Calculated properties

Formula; Space group; Method; Elastic constant C44 [GPa]; Elastic constant C55 [GPa]; Elastic constant C66 [GPa]
MnBiSr2S5; Cmc21; DFT-r2SCAN; 11.2; 32.7; 24.6